According to SevenNet-l3i5 (machine-learned potential), Cr2 Tl1 (I4/mmm) has a unit-cell volume (Z = 2) of 81.12 Å³. According to r2SCAN meta-GGA, Cs1 Te1 Tl1 (P2_1/m) has a unit-cell volume of 268.9 Å³, a number of formula units Z of 2 and a volume per atom of 44.82 Å³. According to MACE-MPA-0 (machine-learned potential), Mn5 Rh1 (P-62m) has a unit-cell volume (Z = 1) of 69.71 Å³. According to DFT (PBEsol), Ga (Pm-3n) has a unit-cell volume of 144.9 Å³ and a number of atoms in the cell of 8. According to RPBE, CuAu-ordered Ga2AsSb has a unit-cell volume (4 atoms) of 111.1 Å³. According to r2SCAN meta-GGA, O5 Sc2 Sr2 (Imma) has a unit-cell volume (36 atoms) of 541.1 Å³. At the EAM (force field) level, Pd shows a unit-cell volume of 58.86 Å³ and a number of atoms in the cell of 4. At the r2SCAN meta-GGA level, In4 Ni3 Pt2 (P3m1) shows a unit-cell volume of 157.6 Å³, a number of atoms in the cell of 9 and a volume per atom of 17.51 Å³. At the MACE-MPA-0 (machine-learned potential) level, Ti2Co4InAl (P4/mmm) shows a unit-cell volume of 105.3 Å³ and a number of formula units Z of 1. At the DFT-LDA level, K1 N1 O2 (C2) shows a unit-cell volume of 130.8 Å³ and a number of formula units Z of 2. According to MACE-MPA-0 (machine-learned potential), Cs1 Li2 O4 Rb1 Zn2 (C222) has a unit-cell volume (20 atoms) of 308.6 Å³. According to DFT (PBEsol), Ba2ZrTiO6 (Fm-3m) has a unit-cell volume (40 atoms) of 540.5 Å³ and a volume per atom of 13.51 Å³. According to r2SCAN meta-GGA, Al1 B3 Sb4 (Amm2) has a unit-cell volume (16 atoms) of 336.5 Å³. According to HSE06 hybrid DFT, Mo2 O8 Ti1 W1 (Cmc2_1) has a unit-cell volume (Z = 4) of 544.8 Å³. At the HSE06+D3 level, CuCdAuSiTe4 (Pc) shows a unit-cell volume of 446.7 Å³, a number of formula units Z of 2 and a volume per atom of 27.92 Å³. At the r2SCAN meta-GGA level, Mo3 Nb3 W2 (Immm) shows a unit-cell volume (Z = 2) of 263.7 Å³ and a volume per atom of 16.48 Å³. At the DFT (PBEsol) level, Au1 V5 (P2/m) (remark: doubtful: it relaxed to a cell whose proportions differ from the given one's by over 8%) shows a unit-cell volume of 81.22 Å³ and a number of atoms in the cell of 6. At the DFT (PBE) level, Ge5 Si1 Sn2 (Pm) shows a unit-cell volume of 423.9 Å³ and a number of formula units Z of 2. At the DFT-LDA level, ErPO4 (I41/amd) shows a unit-cell volume (Z = 4) of 269.3 Å³. At the PBE+U level, Gd2Ge2O7 (Fd-3m) shows a unit-cell volume of 1038 Å³, a number of formula units Z of 8 and a volume per atom of 11.80 Å³. According to mBEEF, H1 N1 Sr1 (Cmcm) has a unit-cell volume of 184.6 Å³ and a number of atoms in the cell of 12. According to rev-vdW-DF2, Hf1 Se2 Te2 Zr1 (C2/m) has a unit-cell volume of 343.8 Å³ and a number of formula units Z of 2. According to r2SCAN meta-GGA, SrAgAsO4 (Imma) has a unit-cell volume of 411.3 Å³ and a number of atoms in the cell of 28. At the MACE-MPA-0 (machine-learned potential) level, Sr2GaTaO6 (C2/m) shows a unit-cell volume (20 atoms) of 253.8 Å³. According to DFT (PBE), Au (Fm-3m) has a unit-cell volume of 71.65 Å³ and a number of atoms in the cell of 4. According to r2SCAN meta-GGA, CaHg2O3 (Cmcm) has a unit-cell volume (Z = 4) of 397.7 Å³. At the r2SCAN+rVV10 level, Nb2 Pd1 S4 (R-3m) shows a unit-cell volume (hexagonal axes) of 388.7 Å³ and a number of formula units Z of 3. According to r2SCAN meta-GGA, Ir1 Mg1 Ru1 Ti1 (F-43m) has a unit-cell volume of 232.5 Å³, a number of atoms in the cell of 16 and a volume per atom of 14.53 Å³. According to r2SCAN meta-GGA, Ca2 Ge2 O7 Zn1 (P-42_1m) has a unit-cell volume of 326.4 Å³, a number of atoms in the cell of 24 and a volume per atom of 13.60 Å³. At the SevenNet-l3i5 (machine-learned potential) level, delafossite CuCrO2 (remark: not the ground state) shows a unit-cell volume (hexagonal axes) of 137.8 Å³ and a number of atoms in the cell of 12. According to HSE06 hybrid DFT, Mg5Sn3Se8 (R-3m) has a unit-cell volume (hexagonal axes, Z = 3) of 1117 Å³. According to HSE06 hybrid DFT, Pd1 Pt1 Sc1 Sn1 (F-43m) has a unit-cell volume of 280.5 Å³ and a number of formula units Z of 4.